rock salt lithium bromide
functional: revPBE
unit cell dimension a: 5.611 Å
experimental value: a = 5.49 Å (298 K)

AgCd2InS4 in I-42m, #121, Mn-for-In substitution
functional: HSE06
(0/−) defect level above the top of the valence band: 0.44 eV
(0/−) defect level below the bottom of the conduction band: 1.32 eV